DFT results

[CHGNet 0.3.0+D3(BJ) (machine-learned potential)] beta-CdUO4: volume of the conventional unit cell = 174.5 Å³, number of atoms in the cell = 12
[r2SCAN0+SOC] tetragonal CdCs2Cl2Br2 in I4/mmm: unit cell volume (14 atoms) = 499.5 Å³
[r2SCAN+rVV10] tetragonal Cu2NiSc2 in I4/mmm: unit cell volume = 149.8 Å³, number of atoms in the cell = 10
[DFT (PBEsol)] tetragonal HgLiNaTe2 in P-4m2: cell volume = 150.7 Å³, number of atoms in the cell = 5
[DFT (PBE)] Mg2TiGeO6 in R3: unit cell volume (hexagonal axes) = 309.8 Å³, number of atoms in the cell = 30
[SevenNet-0 (machine-learned potential)] tetragonal NbVO4 in I-4m2: conventional cell volume (12 atoms) = 155.5 Å³
[PBE+D4] zinc-blende CdSe in F-43m: unit cell volume = 231.1 Å³, number of formula units Z = 4
[PET-MAD-S 1.6+D3(BJ) (machine-learned potential)] trigonal Zn3MgS3Te in P3m1: unit cell volume = 354.5 Å³, number of formula units Z = 2